First-principles data

r2SCAN gives orthorhombic langbeinite-type K2Cd2S3O12 a mean K Bader volume of 19.6 Å^3, a mean Cd Bader volume of 14.4 Å^3, a mean S Bader volume of 3.5 Å^3 and a mean O Bader volume of 15.7 Å^3.

r2SCAN predicts that Cu4TeSeS2 (I-4) has a mean Cu Bader volume of 13.8 Å^3, a mean Te Bader volume of 31.1 Å^3, a mean Se Bader volume of 25.9 Å^3 and a mean S Bader volume of 22.5 Å^3.

r2SCAN+rVV10 gives C14H21NO4 (P-1) a mean C Bader volume of 9.2 Å^3, a mean H Bader volume of 6.4 Å^3, a mean O Bader volume of 13.9 Å^3 and a mean N Bader volume of 9.2 Å^3.

r2SCAN+rVV10 predicts that C7H10CuO10 (P-1) has a mean Cu Bader volume of 9.6 Å^3, a mean H Bader volume of 2.4 Å^3, a mean C Bader volume of 7.8 Å^3 and a mean O Bader volume of 15.2 Å^3.